Calculated properties

Formula & Space group & Theory & Remark & top zone-centre optical mode [cm⁻¹] \\
\hline
Sr$_{3}$Al$_{3}$Ge$_{2}$SbO$_{14}$ & P321 & r²SCAN & without LO-TO splitting & 879 \\